Th3P4-type Th₃As₄, carriers: holes by PBEsol, with the gap widened to HSE06's => electronic permittivity with the gap widened to HSE06's 22.7, static permittivity with the gap widened to HSE06's 36.9
CdSiP₂ chalcopyrite by PBEsol, with the gap widened to HSE06's => electronic permittivity with the gap widened to HSE06's 9.5, static permittivity with the gap widened to HSE06's 11.9
Sr3CaS4 in Cmmm by PBEsol, with the gap widened to HSE06's => electronic permittivity with the gap widened to HSE06's 4.3, static permittivity with the gap widened to HSE06's 12.2